Computed values

* Rb<sub>2</sub>(OH)Br (space group P2<sub>1</sub>/m), point defect Br<sub>i</sub>, in the growth that favours it most: r²SCAN+rVV10 with HSE06 band edges formation energy with Fermi level at valence band top (charge +1) 1.65 eV, formation energy with Fermi level at valence band top (charge 0) 3.34 eV, formation energy with Fermi level at valence band top (charge -1) 5.18 eV
* YPtIn<sub>2</sub> (space group Cmcm): r²SCAN unscreened plasma energy of free electrons 3.93 eV, least unscreened plasma energy over polarisations 3.32 eV, lowest plasmon 12.64 eV, plasmonic quality −ε1/ε2 at 633 nm 0.08, sunlight absorbed by an opaque piece 44 %, daylight through a 10 nm film 24 %
* Er<sub>6</sub>MnTe<sub>2</sub> (space group P-62m): r²SCAN width of the hyperbolic range of photon energy 0.00 eV, chroma C* 5, lightness L* 73, redness a* 1, yellowness b* 5, least plasma energy over polarisations 1.47 eV
* K<sub>3</sub>Na<sub>2</sub>NpO<sub>6</sub> (space group C2/m): r²SCAN hole mass (at 3° from [101]) 4.5 m_e, hole mass (along b) 6.2 m_e, hole mass (at 6° from [10−1]) 11 m_e
* HfTaSi (space group I4/mmm): r²SCAN permittivity at 633 nm (ε1) 1.7, permittivity at 633 nm (ε2) 21
* Cu3Au-type CrPt<sub>3</sub>, +3% biaxial strain in the (110) plane, other dimensions held: PBEsol+DMFT largest lasting moment of a d shell in the paramagnet 3.690 μB, largest instantaneous moment of a d shell 3.898 μB
* TiAlN<sub>2</sub>(001) (P4/mmm) [rock salt (100)] deposited on ZnS(110) (F-43m): r²SCAN+rVV10 shortest distance across 2.60 Å, interface dipole -2.42 eV
* Y<sub>4</sub>ZnS<sub>3</sub> (space group I4/mmm): r²SCAN volume 22.1 Å³/atom